Computed values

Compound, Symmetry, System, Functional, Hole mass (harmonic mean over directions) [m_e]
ordered ZnSe0.5Te0.5, "Pmn21, No. 31", -, PBEsol, 0.213
rock-salt calcium selenide, "Fm-3m, No. 225", at 4 GPa, MS2, 0.420